| formula | symmetry | method | remark | result |
|---|---|---|---|---|
| rocksalt GeC | - | PET-MAD-S 1.6 (machine-learned potential) | - | cell volume V (8 atoms) 81.49 Å³; volume per atom 10.19 Å³ |
| Ga3Al3PAs5 | P3m1 | DFT-PBE | - | cell volume V (Z = 1) 278.0 Å³ |
| Sn2Sb2Se5 | P-3m1 | r²SCAN+rVV10 | - | cell volume V (Z = 1) 243.1 Å³ |
| Al1 As4 Ga3 | Pm | DFT (LDA) | - | cell volume V 177.8 Å³; number of formula units Z 1; volume per atom 22.23 Å³ |
| As1 Pt1 Tb1 | F-43m | DFT-PBEsol | - | cell volume V 255.2 Å³; number of atoms in the cell 12 |
| Mn2STe | R-3m | MACE-MPA-0 (machine-learned potential) | - | cell volume V (hexagonal axes) 238.4 Å³; number of atoms in the cell 12 |
| Al1 Ga3 N3 P1 | Cm | PET-OMat-S (machine-learned potential) | - | cell volume V (Z = 2) 215.9 Å³ |
| NaAgZn2F6 | P4/mmm | DFT-HSE06 | - | cell volume V (Z = 1) 130.5 Å³; volume per atom 13.05 Å³ |
| Bi1 P4 S4 Sb3 | P1 | MACE-MPA-0+D3(BJ) (machine-learned potential) | doubtful: it relaxed to a cell whose proportions differ from the given one's by over 8% | cell volume V 290.0 Å³; number of atoms in the cell 12 |
| Hf1 Se1 Te3 | Ama2 | DFT-HSE06 | - | cell volume V (Z = 4) 600.6 Å³ |
| C2 Si1 Zr1 | P3m1 | DFT-PBEsol | - | cell volume V 105.4 Å³; number of atoms in the cell 8 |
| C1 Cr1 Mn1 Sc2 Si2 | Cm | DFT-r2SCAN | doubtful | cell volume V (Z = 2) 203.3 Å³ |